Computed values

r2SCAN meta-GGA gives In3BN2P2 (P-4m2) a cell volume (8 atoms) of 134.2 Å³.
r2SCAN meta-GGA predicts that V₆InGa (P4/mmm) has a unit cell volume of 119.0 Å³ and a number of formula units Z of 1.
DFT (PBE) gives Nd₃Ni₂Si₃ (Cmcm) a volume of the conventional unit cell (32 atoms) of 645.1 Å³ and a volume per atom of 20.16 Å³.
DFT (PBEsol) predicts that WC-type NbN (P-6m2) has a unit cell volume (Z = 1) of 21.29 Å³.
r2SCAN+U gives CoCrO₄ (I-4) a cell volume of 240.2 Å³, a number of formula units Z of 2 and a volume per atom of 20.02 Å³.
DFT (PBEsol) predicts that GePb8C3 (P3m1) has a conventional cell volume of 303.2 Å³, a number of atoms in the cell of 12 and a volume per atom of 25.27 Å³.
r2SCAN meta-GGA gives Y₅Zn₃ (P4/mmm) a unit-cell volume (8 atoms) of 203.4 Å³.
PET-OMAD-S (machine-learned potential) predicts that CaSnS2 (P4/mmm) has a volume of the conventional unit cell (4 atoms) of 92.48 Å³.
DFT-LDA predicts that CuInGeS₄ (I-4) has a cell volume V (14 atoms) of 294.6 Å³.
r2SCAN meta-GGA predicts that ScMoTcOs (F-43m) has a volume of the conventional unit cell (Z = 4) of 248.3 Å³ and a volume per atom of 15.52 Å³.
r2SCAN meta-GGA predicts that CuInTe₂ (I-42d) has a unit cell volume (Z = 4) of 485.1 Å³.
SevenNet-l3i5+D3(BJ) (machine-learned potential) gives TaNbP2O10 (P4mm) a unit cell volume (14 atoms) of 170.9 Å³.
DFT (PBEsol) gives TiTa₄C₄ (I4/m) a conventional cell volume (18 atoms) of 213.7 Å³ and a volume per atom of 11.87 Å³.
SCAN gives TiW (Cmmm) a unit cell volume (4 atoms) of 62.55 Å³.
r2SCAN+U+rVV10 predicts that TlCoCl₃ (Pnma) has a conventional cell volume of 459.2 Å³ and a number of atoms in the cell of 20.
DFT (PBEsol) gives RbNbCl6 (C2/m) (remark: doubtful: it relaxed to a cell whose proportions differ from the given one's by over 8%) a unit cell volume of 449.0 Å³ and a number of atoms in the cell of 16.